Simulation summary

crystal  space group  case  method  remark  ΔEf [eV atom⁻¹]  expt.
cubic Pd3Ga7  Im-3m, No. 229  -  r2SCAN  -  -0.4  -
orthorhombic MnWSi2  Amm2, No. 38  -  RPBE  doubtful: it includes the strain energy of another functional's geometry  0.0  -
ZnV2O6  C2  -  r2SCAN  -  -2.3  -
tetragonal HfTaCN  P4/mmm, No. 123  -  PET-OMAD-S (machine-learned potential)  -  -1.3  -
hexagonal KNaTe  P63/mmc, No. 194  -  r2SCAN+rVV10  -  -1.2  -
tetragonal Tl4Br3Cl  P4/mmm, No. 123  -  r2SCAN+rVV10  -  -1.0  -
NdBr3  Cmcm  -  r2SCAN+rVV10  -  -2.2  formation enthalpy = -873.2 kJ/mol (298.15 K)
Na2Ag2SnS4  Ibam  -  r2SCAN+rVV10  -  -0.6  -
cubic FeCo7H  F-43m, No. 216  -  r2SCAN  -  0.0  -
orthorhombic ScFe4Si2  Pnnm, No. 58  non-spin-polarized  r2SCAN  -  -0.1  -
tetragonal Ta3Ru2Ga  P4/mmm, No. 123  -  LDA  doubtful: it includes the strain energy of another functional's geometry  -0.2  -
tetragonal K2EuTa2O7  I4/mmm, No. 139  -  r2SCAN  -  -3.0  -
tetragonal Li3BiO4  P42/mnm, No. 136  -  r2SCAN  -  -1.7  -
TlAg3S2  P-3m1  -  HSE06  -  -0.2  TlAg3S2 (phase not stated): formation enthalpy = -128.4 kJ/mol (298 K, EMF)
trigonal Ba2ErCu3  P3m1, No. 156  -  PBEsol  -  -0.1  -
orthorhombic manganese germanium nitride  -  -  PBEsol  -  -0.2  -